Computed values

[r2SCAN+U] FeOF (iron oxyfluoride) (space group Pmn2_1, no. 31): ΔE_hull = 7 meV per atom, density = 4.55 g/cc; vs experiment: FeOF (rutile, P42/mnm): density = 4.55 g/cm³ (single crystal, X-ray density, X-ray cell)
[r2SCAN meta-GGA] F6KSnTl (space group P-31c, no. 163): ΔE_hull = 31 meV per atom, cohesive energy per atom = 3.97 eV/atom, density = 4.56 g/cc, heat of formation with spin-orbit effects included = -2.670 eV/atom
[r2SCAN+rVV10] AsSbSnZn (space group Cc, no. 9): ΔE_hull = 12 meV per atom, cohesive energy per atom = 2.91 eV/atom, density = 5.67 g/cc, heat of formation with spin-orbit effects included = -0.153 eV/atom
[r2SCAN meta-GGA] Ba2K14O9 (space group P-3, no. 147): ΔE_hull = 12 meV per atom, cohesive energy per atom = 3.07 eV/atom, density = 2.77 g/cc
[r2SCAN meta-GGA] F6Rb2SnZn (space group Fm-3m, no. 225): ΔE_hull = 76 meV per atom, cohesive energy per atom = 3.83 eV/atom, density = 4.62 g/cc, heat of formation with spin-orbit effects included = -2.680 eV/atom
[r2SCAN+U] SrPuF5 (space group C2/c): ΔE_hull = 63 meV per atom, density = 6.87 g/cc
[r2SCAN+rVV10] Br4CsNaZn (space group P2_1/m, no. 11): ΔE_hull = 15 meV per atom, cohesive energy per atom = 2.92 eV/atom, density = 3.96 g/cc
[r2SCAN+rVV10] C34H30O8 (space group P-1): ΔE_hull = 224 meV per atom, cohesive energy per atom = 5.12 eV/atom, density = 1.38 g/cc
[r2SCAN+rVV10] Ca2TeI2 (space group P-3m1): ΔE_hull = 2 meV per atom, cohesive energy per atom = 3.85 eV/atom, density = 4.14 g/cc, heat of formation with spin-orbit effects included = -1.863 eV/atom
[r2SCAN meta-GGA] BaV2O6 (barium metavanadate) (space group C2/m, no. 12): ΔE_hull = 83 meV per atom, cohesive energy per atom = 5.92 eV/atom, density = 4.51 g/cc
[r2SCAN+rVV10] Br6CsHfTl (space group P-31c, no. 163): ΔE_hull = 98 meV per atom, cohesive energy per atom = 3.62 eV/atom, density = 4.56 g/cc, heat of formation with spin-orbit effects included = -1.523 eV/atom
[r2SCAN+U] Li4MoNiO6 (space group C2, no. 5): ΔE_hull = 37 meV per atom, density = 4.34 g/cc
[r2SCAN+rVV10] C11H15LaO10 (space group P-1): ΔE_hull = 116 meV per atom, cohesive energy per atom = 5.00 eV/atom, density = 2.11 g/cc
[r2SCAN+rVV10] C12H10ClIN2 (space group P-1, no. 2): ΔE_hull = 322 meV per atom, cohesive energy per atom = 4.91 eV/atom, density = 1.92 g/cc, heat of formation with spin-orbit effects included = 0.020 eV/atom
[r2SCAN+rVV10] Ca2EuSbBr3 (space group P4/mmm): ΔE_hull = 21 meV per atom, cohesive energy per atom = 3.94 eV/atom, density = 4.25 g/cc, heat of formation with spin-orbit effects included = -1.924 eV/atom
[r2SCAN+U] O8SnV2W (space group Cmmm, no. 65): ΔE_hull = 63 meV per atom, density = 6.66 g/cc